Calculated properties

crystal & symmetry & functional & remark & result \\
\hline
EuNiGa3 & Pm-3m & PBE+U & - & volume of the unit cell (Z = 3) 276.6 Å³ \\
Ca$_{2}$AgZn & P4/mmm & optB88-vdW & - & cell volume (4 atoms) 99.16 Å³ \\
AuCu3-type LuPd$_{3}$ & - & r2SCAN & - & volume of the unit cell 66.39 Å³; number of formula units Z 1; volume per atom 16.60 Å³ \\
WMoN$_{2}$ & P3m1 & PET-MAD-S 1.6 (machine-learned potential) & - & cell volume 47.36 Å³; number of formula units Z 1; volume per atom 11.84 Å³ \\
KVCl$_{3}$ & P6$_{3}$/mmc & r2SCAN & not the ground state & cell volume V (Z = 2) 255.2 Å³; volume per atom 25.52 Å³ \\
Fr4Zn2Cd2Sb3As & Imm2 & PBEsol & - & unit cell volume (24 atoms) 893.5 Å³ \\
PtPd$_{2}$ & P$\bar{3}$m1 & HSE06 & - & volume of the conventional unit cell (Z = 1) 44.76 Å³; volume per atom 14.92 Å³ \\
Ru$_{5}$Rh$_{3}$ & Im$\bar{3}$m & r2SCAN+rVV10 & doubtful & unit-cell volume 228.9 Å³; number of atoms in the cell 16; volume per atom 14.31 Å³ \\